| compound | space group | case | functional | result |
|---|---|---|---|---|
| SrPd | No. 63 | temperature: melting, phases: both | ab initio molecular dynamics (r²SCAN, at a learned potential's melting point) | heat of fusion by ab initio dynamics 25.0 kJ/mol; change of volume on melting by ab initio dynamics 3.5 %; density of the melt at the calculated melting point, by ab initio dynamics 5.37 g/cm³; mean diffusion coefficient of the melt's atoms at the calculated melting point, by ab initio dynamics 0.9 10⁻⁵ cm²/s; density of states at the Fermi level of the melt at the calculated melting point, by ab initio dynamics 0.43 per eV and atom; volume of the crystal at the calculated melting point, by ab initio dynamics 29.00 Å³ per atom |
| La₈GaSb₅ | No. 82 | - | ab initio molecular dynamics (r²SCAN+rVV10, at a learned potential's melting point) | heat of fusion by ab initio dynamics 386 kJ/mol; change of volume on melting 4.9 %; volume of the crystal at the calculated melting point, by ab initio dynamics 34.56 Å³ per atom; density of the melt at the calculated melting point, by ab initio dynamics 5.86 g/cm³; mean diffusion coefficient of the melt's atoms at the calculated melting point, by ab initio dynamics 1.7 10⁻⁵ cm²/s; density of states at the Fermi level of the melt at the calculated melting point, by ab initio dynamics 0.92 per eV and atom |
| LaIrGe₃ | No. 107 | - | ab initio molecular dynamics (r²SCAN, at a learned potential's melting point) | heat of fusion by ab initio dynamics 181.0 kJ/mol; change of volume on melting 11.6 %; volume of the crystal at the calculated melting point, by ab initio dynamics 21.08 Å³ per atom; density of the melt at the calculated melting point, by ab initio dynamics 7.75 g/cm³; mean diffusion coefficient of the melt's atoms at the calculated melting point, by ab initio dynamics 2.4 10⁻⁵ cm²/s; density of states at the Fermi level of the melt at the calculated melting point, by ab initio dynamics 0.53 per eV and atom |
| MgAu₃Al₅ | No. 129 | - | ab initio molecular dynamics (r²SCAN, at a learned potential's melting point) | heat of fusion by ab initio dynamics 212.4 kJ/mol; change of volume on melting 1.0 %; volume of the crystal at the calculated melting point, by ab initio dynamics 19.36 Å³ per atom; density of the melt at the calculated melting point, by ab initio dynamics 7.08 g/cm³; density of states at the Fermi level of the melt at the calculated melting point, by ab initio dynamics 0.35 per eV and atom |
| Nb3B2 | P4/mbm | temperature: melting, phases: both | ab initio molecular dynamics (r²SCAN, at a learned potential's melting point) | heat of fusion by ab initio dynamics 269.0 kJ/mol; change of volume on melting 9.1 %; density of the melt at the calculated melting point, by ab initio dynamics 6.74 g/cm³; density of states at the Fermi level of the melt at the calculated melting point, by ab initio dynamics 0.64 per eV and atom; volume of the crystal at the calculated melting point, by ab initio dynamics 13.58 Å³ per atom |
| Ti₅GaSb₃ | No. 193 | - | ab initio molecular dynamics (r²SCAN, at a learned potential's melting point) | heat of fusion by ab initio dynamics 293.4 kJ/mol; change of volume on melting 12.8 %; volume of the crystal at the calculated melting point, by ab initio dynamics 19.31 Å³ per atom; density of the melt at the calculated melting point, by ab initio dynamics 5.71 g/cm³; mean diffusion coefficient of the melt's atoms at the calculated melting point, by ab initio dynamics 1.7 10⁻⁵ cm²/s; density of states at the Fermi level of the melt at the calculated melting point, by ab initio dynamics 1.03 per eV and atom |
| 3R-CaGe2 | R-3m | temperature: melting, phases: both | ab initio molecular dynamics (r²SCAN+rVV10, at a learned potential's melting point) | heat of fusion by ab initio dynamics 71.7 kJ/mol; change of volume on melting 2.5 %; density of the melt at the calculated melting point, by ab initio dynamics 4.04 g/cm³; mean diffusion coefficient of the melt's atoms at the calculated melting point, by ab initio dynamics 2.1 10⁻⁵ cm²/s; density of states at the Fermi level of the melt at the calculated melting point, by ab initio dynamics 0.38 per eV and atom; volume of the crystal at the calculated melting point, by ab initio dynamics 24.78 Å³ per atom |
| CaPdGe3 | I4mm | - | ab initio molecular dynamics (r²SCAN, at a learned potential's melting point) | heat of fusion by ab initio dynamics 89.5 kJ/mol; change of volume on melting 6.4 %; volume of the crystal at the calculated melting point, by ab initio dynamics 20.79 Å³ per atom; density of the melt at the calculated melting point, by ab initio dynamics 5.47 g/cm³; mean diffusion coefficient of the melt's atoms at the calculated melting point, by ab initio dynamics 1.5 10⁻⁵ cm²/s; density of states at the Fermi level of the melt at the calculated melting point, by ab initio dynamics 0.39 per eV and atom |